Calculated properties

compound  symmetry  case  functional  remark  result
a-Hf-Ba-Si-Al-O (cation ratio Hf:Ba:Si:Al = 44:27:20:9)  -  -  DFT-r2SCAN  a learned potential made the glass  zero-frequency dielectric constant 12.348
CaY₂VO₆  #1  -  r2SCAN+U  -  mean atomic volume 13.0 A^3/atom
BiSe₂  #12  p-type transport  HSE06+SOC  -  maximum power factor divided by relaxation time at 300 K 26 ×10¹⁰ W/(m K² s); maximum power factor divided by relaxation time at 600 K 52 ×10¹⁰ W/(m K² s); maximum power factor divided by relaxation time at 900 K 73 ×10¹⁰ W/(m K² s)
ScPdZnGa  #216  -  DFT-r2SCAN  -  interband contribution to ε2 at 0.5 eV 21; interband contribution to ε2 at 0.75 eV 17; interband contribution to ε2 at 1 eV 14; interband contribution to ε2 at 1.25 eV 30; interband contribution to ε2 at 1.5 eV 46; interband contribution to ε2 at 2 eV 16
Cu₂CoO₃  #59  -  r2SCAN+U  -  E(VB) − E(VB−1) in the spin channel of the valence-band maximum 0.02 eV
high-temperature BaSiO₃  -  V_Si defect, in the growth that favours it most  r2SCAN with HSE06 band edges  -  ΔHf (EF = E_VBM + Eg/2) 3.67 eV
Ba₂CuGe₂O₇(100) surface  #113  12.7 Å film  DFT-PBEsol  doubtful: two programs disagree under PBEsol  total magnetic moment per atom 0.08 μB/atom
Mg8Ag2Sn  C2/m  -  DFT-r2SCAN  -  Ag-site Vzz -5.43 ×10²¹ V/m²; ηQ(Ag) 0.76; Sn-site Vzz 11.2 ×10²¹ V/m²; ηQ(Sn) 0.28